crystal, space group, method, result
zinc cadmium antimonide ZnCdSb4, "Pc, no. 7", PBEsol, unit cell volume 392.1 Å³; number of formula units Z 2
Ge3S4Se2, P3m1, rVV10, volume of the unit cell 193.7 Å³; number of formula units Z 1